{"compound": "SnGeSi14", "space_group": "P-42m", "method": "LDA", "volume of the conventional unit cell [Å³]": 329.6, "number of formula units Z": 1}